{"formula": "Li2TiTaAl4", "sg": "P4/mmm", "xc": "PBEsol", "conventional cell volume [Å³]": 121.4, "number of atoms in the cell": 8}
{"formula": "Au3In2Sb", "sg": "C2/m", "xc": "PBE", "conventional cell volume [Å³]": 271.9, "number of formula units Z": 2}
{"formula": "TaNb3PN3", "sg": "Cm", "xc": "PBEsol", "conventional cell volume (16 atoms) [Å³]": 190.0}
{"formula": "In5Bi6", "sg": "Immm", "xc": "r2SCAN+rVV10", "conventional cell volume [Å³]": 658.2, "number of atoms in the cell": 22, "volume per atom [Å³]": 29.92}
{"formula": "Pd2CuAgH2", "sg": "Cmmm", "xc": "r²SCAN", "conventional cell volume (12 atoms) [Å³]": 128.6, "volume per atom [Å³]": 10.72}
{"formula": "ZrAu2", "sg": "I4/mmm", "xc": "r²SCAN", "conventional cell volume (6 atoms) [Å³]": 112.4}
{"formula": "CdZn3S2Se2", "sg": "P3m1", "xc": "Stillinger-Weber (force field)", "conventional cell volume [Å³]": 179.7, "number of atoms in the cell": 8, "volume per atom [Å³]": 22.46}
{"formula": "BaS2O6", "sg": "R3", "xc": "PBEsol+D3(BJ)", "conventional cell volume (hexagonal axes) [Å³]": 510.6, "number of formula units Z": 3, "volume per atom [Å³]": 18.91}
{"formula": "calcium carbonate", "sg": "P-1", "xc": "PBEsol", "conventional cell volume [Å³]": 119.3, "number of atoms in the cell": 10, "volume per atom [Å³]": 11.93}
{"formula": "cubic perovskite PbMoO3", "sg": "Pm-3m", "xc": "PW91", "conventional cell volume (Z = 1) [Å³]": 65.43, "volume per atom [Å³]": 13.09}
{"formula": "SnGeSi2", "sg": "Cmcm", "xc": "r²SCAN", "conventional cell volume [Å³]": 3610, "number of formula units Z": 40}
{"formula": "NiZn2Al6", "sg": "P-62m", "xc": "PBEsol", "conventional cell volume [Å³]": 134.8, "number of formula units Z": 1, "volume per atom [Å³]": 14.97}
{"formula": "Fe6Ga4Si5Ge3", "sg": "Amm2", "xc": "SevenNet-0 (machine-learned potential)", "conventional cell volume [Å³]": 473.1, "number of formula units Z": 2, "volume per atom [Å³]": 13.14}
{"formula": "W4S3Se4Te", "sg": "Cm", "xc": "r2SCAN+D3(BJ)", "conventional cell volume [Å³]": 486.3, "number of formula units Z": 2, "volume per atom [Å³]": 20.26}
{"formula": "GaAlO3", "sg": "Cm", "xc": "PET-OMat-S (machine-learned potential)", "conventional cell volume [Å³]": 206.1, "number of formula units Z": 4}
{"formula": "NH4Mo6S12·3NH3", "sg": "P1", "xc": "r2SCAN+rVV10", "conventional cell volume [Å³]": 499.1, "number of formula units Z": 1}
{"formula": "Pt3B", "sg": "P6322", "xc": "r²SCAN", "conventional cell volume (Z = 2) [Å³]": 109.2}
{"formula": "ScCo2Ag", "sg": "P4/mmm", "xc": "MACE-MPA-0 (machine-learned potential)", "conventional cell volume [Å³]": 58.17, "number of formula units Z": 1}
{"formula": "SrYGa4", "sg": "I-4m2", "xc": "r2SCAN+SOC", "conventional cell volume (12 atoms) [Å³]": 273.1}
{"formula": "TiTa2Si4Ge2", "sg": "P1", "xc": "PBEsol", "conventional cell volume (Z = 1) [Å³]": 131.8}
{"formula": "Zn3SnO", "sg": "Pm-3m", "xc": "SevenNet-0 (machine-learned potential)", "conventional cell volume [Å³]": 80.68, "number of atoms in the cell": 5, "volume per atom [Å³]": 16.14}
{"formula": "CsBaIrH6", "sg": "F-43m", "xc": "PBEsol", "conventional cell volume (36 atoms) [Å³]": 565.7, "volume per atom [Å³]": 15.71}
{"formula": "In2PAs", "sg": "R3m", "xc": "PET-OMat-S (machine-learned potential)", "conventional cell volume (hexagonal axes) [Å³]": 1345, "number of atoms in the cell": 48}
{"formula": "ZrSiC2", "sg": "P63mc", "xc": "r²SCAN", "conventional cell volume [Å³]": 107.1, "number of formula units Z": 2, "volume per atom [Å³]": 13.39}